Calculated properties

WC predicts that Pb$_{4}$Zr$_{3}$O$_{10}$ (I4/mmm, tetragonal) has a cell volume V (Z = 2) of 501.6 Å³.
DFT (PBEsol) gives L21 Ru$_{2}$VGe a cell volume V of 211.0 Å³ and a number of formula units Z of 4.
r2SCAN meta-GGA predicts that W$_{5}$P$_{4}$ (I4/m, tetragonal) has a cell volume V of 282.3 Å³, a number of atoms in the cell of 18 and a volume per atom of 15.68 Å³.
r2SCAN meta-GGA predicts that Ni5GaAs (P4/mmm) has a cell volume V (7 atoms) of 83.30 Å³ and a volume per atom of 11.90 Å³.